DFT results

crystal	symmetry	method	result
K3GdF6	P21/c	AM05	volume of the unit cell (20 atoms) 389.4 Å³; volume per atom 19.47 Å³
La2Ni2O7	Fd-3m	LDA+U	volume of the unit cell 1009 Å³; number of atoms in the cell 88
TaW5	P-3m1, trigonal	EAM (force field)	volume of the unit cell (6 atoms) 96.83 Å³; volume per atom 16.14 Å³
Li2PtIn	F-43m, cubic	r2SCAN	volume of the unit cell 253.3 Å³; number of atoms in the cell 16
Cs2Cu2TiSnO6	P2/c, monoclinic	r2SCAN+rVV10	volume of the unit cell (Z = 2) 460.1 Å³; volume per atom 19.17 Å³
PtNiSi2	Pmc2_1, orthorhombic	PBE	volume of the unit cell 110.1 Å³; number of formula units Z 2; volume per atom 13.76 Å³
Sc3CuAl3Si2	P-62m, hexagonal	vdW-DF2	volume of the unit cell 158.2 Å³; number of formula units Z 1; volume per atom 17.58 Å³
BaCuAs	P6_3/mmc, hexagonal	HSE06	volume of the unit cell (Z = 2) 152.2 Å³
LaPdSi	I4_1md, tetragonal	r2SCAN	volume of the unit cell (Z = 4) 269.0 Å³
Ca2Si2AsP2Cl3	Cm, monoclinic	PBEsol	volume of the unit cell (20 atoms) 478.9 Å³
CuRh2Se4	Fd-3m	MACE-MPA-0 (machine-learned potential)	volume of the unit cell (56 atoms) 1133 Å³
CsK2Lu3O6	Cmcm, orthorhombic	HSE06	volume of the unit cell (Z = 8) 1554 Å³; volume per atom 16.19 Å³
Ta3C2P	P63/mmc	revTPSS	volume of the unit cell (Z = 2) 149.5 Å³
CdHgSSe	P3m1, trigonal	PBEsol	volume of the unit cell 107.2 Å³; number of atoms in the cell 4
chalcopyrite CuGaTe2	-	PBEsol	volume of the unit cell (16 atoms) 428.9 Å³
rhombohedral BaTiO3	-	PBEsol	volume of the unit cell (hexagonal axes, 15 atoms) 190.4 Å³